Computed values

Calculations on Zn3HfPN5 (P21, monoclinic) with r²SCAN+rVV10 yield a unit cell volume (Z = 2) of 228.6 Å³.
Calculations on AgZn2GaS4 (Pmn21, orthorhombic) with PET-OMAD-S (machine-learned potential) yield a unit cell volume of 321.1 Å³ and a number of formula units Z of 2.
With DFT-r2SCAN, we obtain for TiAl12 (Im-3) a unit cell volume (26 atoms) of 438.9 Å³.
With DFT-HSE06, we obtain for TaPt6Pb (P4/mmm, tetragonal) a cell volume (Z = 1) of 130.6 Å³.
With PET-MAD-S 1.6 (machine-learned potential), we obtain for BaPbTi2O6 (Fm-3m, cubic) a volume of the unit cell of 497.1 Å³ and a number of formula units Z of 4.
With DFT-PBEsol, we obtain for Y2ZrO5 (Pnma) a conventional cell volume (Z = 4) of 448.0 Å³.
Calculations on Ca2CrNbO6 (P21/c, monoclinic) with PET-OMat-S (machine-learned potential) (remark: not the ground state) yield a volume of the conventional unit cell of 239.1 Å³ and a number of atoms in the cell of 20.
With SevenNet-0 (machine-learned potential), we obtain for Al2InN3 (C2/m, monoclinic) a volume of the unit cell (Z = 4) of 245.3 Å³.
With DFT-r2SCAN, we obtain for ScAuGe (F-43m, cubic) a volume of the unit cell of 242.8 Å³, a number of formula units Z of 4 and a volume per atom of 20.23 Å³.
Calculations on HfS2 (P63mc) with DFT-PBE yield a conventional cell volume (6 atoms) of 160.4 Å³.
With r²SCAN+rVV10, we obtain for Cd3TeO5 (P-1, triclinic) a cell volume V of 1025 Å³ and a number of atoms in the cell of 72.
With DFT-PBE, we obtain for wurtzite AlN (P63mc) a unit cell volume (4 atoms) of 42.44 Å³ and a volume per atom of 10.61 Å³.
With DFT-r2SCAN, we obtain for ScAsS2 (C2/c, monoclinic) a unit cell volume of 353.6 Å³ and a number of atoms in the cell of 16.
With OFR2, we obtain for LaPd6As (P4/mmm, tetragonal) a unit cell volume (8 atoms) of 132.2 Å³ and a volume per atom of 16.52 Å³.
Calculations on Cd4ZnSe2Te3 (R3m, rhombohedral) with DFT-r2SCAN yield a volume of the conventional unit cell (hexagonal axes) of 938.8 Å³ and a number of formula units Z of 3.
Calculations on La3ScGe3 (Cc, monoclinic) with DFT-r2SCAN yield a unit cell volume (Z = 20) of 3787 Å³.
With r²SCAN+rVV10, we obtain for YTe5 (Cmcm, orthorhombic) a unit cell volume (Z = 4) of 756.5 Å³.
With r²SCAN+rVV10, we obtain for Bi4Br3 (P-31m, trigonal) a unit cell volume (14 atoms) of 523.9 Å³.
With DFT-PBE, we obtain for Pb2ZrNbO6 (P4/mmm, tetragonal) a unit cell volume of 141.6 Å³ and a number of atoms in the cell of 10.
Calculations on LiNbCl6 (R-3) with vdW-DF-cx yield a volume of the conventional unit cell (hexagonal axes, Z = 3) of 545.3 Å³ and a volume per atom of 22.72 Å³.
With DFT-r2SCAN, we obtain for LaZnPO (P4/nmm, tetragonal) a conventional cell volume (Z = 2) of 145.0 Å³.
With SevenNet-l3i5 (machine-learned potential), we obtain for MgHgTe2 (R3m, rhombohedral) a cell volume (hexagonal axes) of 432.2 Å³ and a number of formula units Z of 3.
Calculations on rhombohedral Sb with DFT-r2SCAN yield a volume of the conventional unit cell (hexagonal axes) of 189.7 Å³ and a number of atoms in the cell of 6.
Calculations on GdZr6VO16 (P1, triclinic) with DFT-r2SCAN yield a volume of the unit cell (24 atoms) of 286.3 Å³.
With DFT (LDA), we obtain for V3Mo3Sn2 (R32, rhombohedral) a conventional cell volume (hexagonal axes) of 362.3 Å³ and a number of atoms in the cell of 24.
With r²SCAN+D3(BJ)-ATM, we obtain for CaMg3Cu3 (P63/m, hexagonal) a unit cell volume of 264.1 Å³ and a number of formula units Z of 2.
With r²SCANh, we obtain for AgBS3 (Cc, monoclinic) a volume of the unit cell (20 atoms) of 401.6 Å³ and a volume per atom of 20.08 Å³.
With DFT-r2SCAN, we obtain for Al2SnS4 (I4, tetragonal) a unit cell volume of 330.1 Å³ and a number of atoms in the cell of 14.
With DFT-r2SCAN, we obtain for NaAgO2 (Cmme, orthorhombic) a unit cell volume of 214.9 Å³, a number of atoms in the cell of 16 and a volume per atom of 13.43 Å³.
With r²SCAN+rVV10, we obtain for CeUH2Br4 (P-6m2, hexagonal) a conventional cell volume of 194.2 Å³, a number of atoms in the cell of 8 and a volume per atom of 24.28 Å³.
Calculations on Hf3TiAs4 (P3m1, trigonal) with PET-OMat-S (machine-learned potential) yield a unit cell volume of 155.1 Å³ and a number of atoms in the cell of 8.
Calculations on BaMgAgGe2 (I-4m2, tetragonal) with PET-OMAD-S (machine-learned potential) yield a volume of the unit cell of 228.9 Å³, a number of atoms in the cell of 10 and a volume per atom of 22.89 Å³.